According to r2SCAN+D4, titanium trisulfide (TiS3) in No. 11 has a cell volume V of 149.6 Å³ and a number of formula units Z of 2. According to r2SCAN+U, CoMg6O8V in No. 123 has a unit cell volume of 151.5 Å³ and a number of atoms in the cell of 16. At the DFT-PBE level, Cr3VN4 in P-6m2 shows a unit cell volume of 65.44 Å³, a number of formula units Z of 1 and a volume per atom of 8.180 Å³. At the r2SCAN+rVV10 level, K3LaCl6 in P21/c shows a unit-cell volume (Z = 2) of 632.2 Å³. At the DFT (r2SCAN) level, Cu2Ni5V in No. 139 shows a unit-cell volume of 174.5 Å³ and a number of atoms in the cell of 16. According to DFT (r2SCAN), RbZn2VMoO8 in P-1 has a volume of the unit cell (Z = 2) of 383.0 Å³. At the PET-OMat-S (machine-learned potential) level, N2TaV in No. 25 shows a unit cell volume (Z = 1) of 39.40 Å³. According to DFT-PBE, Al2NiRh in No. 123 has a unit-cell volume of 51.42 Å³ and a number of atoms in the cell of 4. According to DFT (r2SCAN), Hf2ZrTiSi4 in Pm has a cell volume V of 132.7 Å³, a number of formula units Z of 1 and a volume per atom of 16.59 Å³. According to DFT-PBEsol, CaCo2Si2 in No. 139 has a cell volume (Z = 2) of 145.1 Å³. At the DFT (r2SCAN) level, B3C3Mg2 in No. 193 shows a volume of the unit cell of 142.4 Å³ and a number of atoms in the cell of 16. According to DFT (r2SCAN), AgCuHfRb2Te4 in No. 21 has a unit-cell volume of 607.2 Å³ and a number of formula units Z of 2.